{"formula": "Be2Ge2As3P", "sg": "C2, No. 5", "case": "neutral arsenic monovacancy (V_As), As-rich chemical potential, lattice site 4c, frac. coords. [0.25, 0.24, 0.22]", "xc": "DFT-r2SCAN", "formation energy without structural relaxation [eV]": 3.34}
{"formula": "W2Fe5SiB2", "sg": "P4/mbm, No. 127", "case": "neutral tungsten monovacancy (V_W), tungsten chemical potential at its upper limit", "xc": "DFT-r2SCAN", "formation energy without structural relaxation [eV]": 3.14, "variation of the total magnetic moment [μB]": 0.0}